Calculations on GdTe₂O₅Cl in Pmma, No. 51 with r2SCAN+rVV10 yield a ρ of 6.87 g/cc, an energy above the lowest-energy combination of other phases of 39 meV atom⁻¹ and an E_coh of 4.66 eV/atom.